1. Ta6NbAl (Pmm2): r2SCAN meta-GGA conventional cell volume (Z = 1) 142.8 Å³